First-principles data

- tetragonal OsV7 in I4/mmm, 189Os Mössbauer spectrum: r2SCAN Os IS (vs. 189Ir source) -1.88 mm/s